First-principles data

| Formula | Space group | Functional | Unit-cell volume (56 atoms) [Å³] | Volume per atom [Å³] |
|---|---|---|---|---|
| AlGa15Ca8O32 | Pm | r2SCAN meta-GGA | 571.8 | 10.21 |